Calculated properties

Task: estimate the DFT (LDA) result for Sc₂GaN₃ (space group No. 139).
Answer: computed E_gap 0.23 eV

Task: estimate the DFT-PBEsol result for LiYS₂ (space group No. 166).
Answer: computed E_gap 1.73 eV

Task: estimate the DFT-PBE result for Nb2TiC3 (space group P-3m1).
Answer: density of states within about 0.2 eV of the Fermi energy 0.342 states/eV per atom

In the lab, SrF2 (cubic, Fm-3m) at ambient pressure shows a thermal conductivity of 8.3 W/(m K) (single crystal, 300 K).
Task: estimate the DFT-PBEsol result for cubic SrF2 (space group Fm-3m) (at 5 GPa).
Answer: lowest zone-center optical phonon frequency (negative if imaginary) 248.4 cm-1, average κ_L at room temperature 15.72 W m-1 K-1 and direction-averaged lattice contribution to the thermal conductivity at room temperature with every element isotopically pure 15.76 W m-1 K-1

Task: estimate the DFT-r2SCAN result for RbNb₃S₆ (space group No. 164).
Answer: calculated density 3.66 g cm⁻³, energy above the lowest-energy combination of other phases 16 meV atom⁻¹, E_coh 5.14 eV per atom and DOS at the Fermi level 0.49 per eV per atom

Task: estimate the r2SCAN+rVV10 result for Ta₂Si₂CN₄ (space group No. 164).
Answer: cell volume per atom 10.7 Å³ per atom

In experiments on SrS (Fm-3m) at ambient pressure, the band gap is 4.1 eV (298 K).
Task: estimate the revPBE result for rock-salt SrS (space group No. 225) (6 GPa).
Answer: computed E_gap 2.30 eV

Task: estimate the DFT (LDA) result for B₂NAs (space group No. 115) (biaxially strained by -2% in the (001) plane).
Answer: cell volume per atom 9.0 Å³ per atom

Task: estimate the DFT-r2SCAN result for SrRu2P2 (space group I4/mmm).
Answer: intrinsic resistivity at 300 K 23.1 μΩ cm

Measurements on LiI(H2O) (phase not stated) find a density of 3.13 g/cm³.
Q: What does rev-vdW-DF2 give for LiI·H₂O (space group No. 51)?
A: The calculated density is 3.29 g cm⁻³.

Q: What does DFT-r2SCAN give for Li₁₀MnFeN₄ (space group No. 191)?
A: The calculated density is 2.24 g cm⁻³, the energy above the lowest-energy combination of other phases is 62 meV atom⁻¹, the E_coh is 3.12 eV per atom and the DOS at the Fermi level is 0.07 per eV per atom.

Q: What does DFT-r2SCAN give for CeFeSnH₂ (space group No. 63)?
A: The calculated density is 7.02 g cm⁻³, the energy above the lowest-energy combination of other phases is 109 meV atom⁻¹, the E_coh is 3.69 eV per atom and the DOS at the Fermi level is 0.19 per eV per atom.

Q: What does DFT-r2SCAN give for La₂Si₆O₁₅ (space group No. 176)?
A: The cell volume per atom is 13.8 Å³ per atom.

Task: estimate the WC result for AgAl (space group No. 166) (remark: doubtful).
Answer: average Fermi velocity 9.191 10⁵ m/s

Q: What does r2SCAN+rVV10 give for Ca₃Co₂O₅Br₂ (space group No. 139)?
A: The net spin moment is 0.00 μB/atom.

Q: What does DFT-PBE give for Cs₂Mn₄S₅ (space group No. 12)?
A: The calculated density is 3.71 g cm⁻³, the energy above the lowest-energy combination of other phases is 4 meV atom⁻¹ and the E_coh is 3.83 eV per atom.